{"formula": "Ti₂TaSiC₄", "sg": "P3m1", "xc": "PBEsol", "softest optical mode frequency at q = 0 (negative if unstable) [cm^-1]": 74.85}
{"formula": "ZnLaMg₄", "sg": "P4/mmm", "xc": "MACE-MPA-0 (machine-learned potential)", "softest optical mode frequency at q = 0 (negative if unstable) [cm^-1]": 66.72}
{"formula": "Zr2GeAsTe2", "sg": "P-4m2", "xc": "r2SCAN+D3(BJ)", "softest optical mode frequency at q = 0 (negative if unstable) [cm^-1]": 95.65}
{"formula": "NiAl7", "sg": "Fm-3m", "xc": "PET-OMat-S (machine-learned potential)", "softest optical mode frequency at q = 0 (negative if unstable) [cm^-1]": 27.86}
{"formula": "Ti₃VC₂Sn₂", "sg": "P3m1", "xc": "PET-OMAD-S (machine-learned potential)", "softest optical mode frequency at q = 0 (negative if unstable) [cm^-1]": 70.15}
{"formula": "TaTi₂S₅Se", "sg": "P3m1", "case": "at a pressure of 3 GPa", "xc": "r2SCAN+D3(BJ)", "softest optical mode frequency at q = 0 (negative if unstable) [cm^-1]": 36.78}
{"formula": "BaSrF4", "sg": "P4/mmm", "xc": "SevenNet-l3i5 (machine-learned potential)", "softest optical mode frequency at q = 0 (negative if unstable) [cm^-1]": 102.5}
{"formula": "Sb2Se2Te", "sg": "R3m", "case": "-2.4% uniaxial strain along [1-100]", "xc": "r2SCAN+D3(BJ)", "softest optical mode frequency at q = 0 (negative if unstable) [cm^-1]": 45.19}
{"formula": "AlCrS₃", "sg": "Cmc2₁", "case": "with the lattice vectors of CrAlSe₃", "xc": "r2SCAN+rVV10", "softest optical mode frequency at q = 0 (negative if unstable) [cm^-1]": 72.86}
{"formula": "CuAgAuPd", "sg": "P4mm", "xc": "PBEsol", "softest optical mode frequency at q = 0 (negative if unstable) [cm^-1]": 84.57, "ab-plane electron-phonon resistivity at room temperature [μΩ cm]": 2.516, "e-ph resistivity at room temperature (I ∥ c) [μΩ cm]": 2.454, "e-ph coupling constant": 0.119, "mean free path of electrons at room temperature [nm]": 44.90}
{"formula": "Ti2MoRuN4", "sg": "P-6m2", "xc": "SevenNet-l3i5 (machine-learned potential)", "softest optical mode frequency at q = 0 (negative if unstable) [cm^-1]": -273.5}
{"formula": "AuCa₂Si", "sg": "Fm3̄m", "xc": "PET-OMAD-S (machine-learned potential)", "softest optical mode frequency at q = 0 (negative if unstable) [cm^-1]": 70.79}
{"formula": "BN", "sg": "Fmm2", "xc": "LDA", "softest optical mode frequency at q = 0 (negative if unstable) [cm^-1]": 760.4}
{"formula": "GaAl4P5", "sg": "Imm2", "xc": "PET-MAD-S 1.6 (machine-learned potential)", "softest optical mode frequency at q = 0 (negative if unstable) [cm^-1]": 93.63, "directionally averaged lattice thermal conductivity κ_L at room temperature [W m-1 K-1]": 43.54, "average κ_L at room temperature (isotopically pure) [W m-1 K-1]": 44.31}
{"formula": "Na2H2ClF3", "sg": "Pm", "xc": "r²SCAN", "softest optical mode frequency at q = 0 (negative if unstable) [cm^-1]": 62.03}
{"formula": "MnKSe₂", "sg": "I4̄m2", "xc": "HISS", "remark": "doubtful: it relaxed to a cell whose proportions differ from the given one's by over 8%", "softest optical mode frequency at q = 0 (negative if unstable) [cm^-1]": -26.82}